Computed values

| Compound | Space group | Method | Spectral extent of optical hyperbolicity [eV] | Mean ε2 over 800–2500 nm (interband only, no Drude term) |
|---|---|---|---|---|
| Ca3Mg7Pd4 | C2/m | DFT-r2SCAN | 0.00 | 46 |
| La2Rh2Sn | P4/mbm | DFT-r2SCAN | 0.00 | 40 |
| Mn2Ni3Ge | R-3m | DFT-r2SCAN | 0.00 | 44 |
| La6ZnIn5 | Cmmm | DFT-r2SCAN | 0.00 | 35 |
| Y2Mg2Ru | I4/mmm | DFT-r2SCAN | 0.00 | 27 |
| Zr7Rh3 | P6_3mc | DFT-r2SCAN | 0.00 | 57 |
| Ca3Ni2Zn7 | R-3m | DFT-r2SCAN | 0.00 | 48 |
| Mg5Pd4Al | P4/mmm | DFT-r2SCAN | 0.00 | 38 |
| ZrAu8 | I4/mmm | DFT-r2SCAN | 0.00 | 48 |
| Sr2CuAsN | P2_1/m | DFT-r2SCAN | 0.27 | 6.4 |
| Ta4Nb3Zn | P4/mmm | DFT-r2SCAN | 0.00 | 45 |
| BaMg2Ag2In2 | R-3m | DFT-r2SCAN | 0.00 | 33 |